DFT results

Q: What does r2SCAN+rVV10 give for NbSi2 (0001) on top of CoSi2 (111)?
A: The work of separation is 3.06 J/m², the shortest distance across is 2.27 Å and the contact potential is -0.991 eV.

Q: What does DFT (LDA) give for the (11-20) surface of Cu7Al (R-3m) (3.9 Å film)?
A: The density of states within about 0.2 eV of the Fermi level is 0.359 states/eV per atom.

Task: estimate the DFT-r2SCAN result for Fe3Ta2Se8 (Pbam).
Answer: magnetisation 0.25 T and spin polarisation at Fermi level -20 %

Q: What does optB88-vdW give for CuAg (P2_1/m)?
A: The theoretical band gap is 0.00 eV.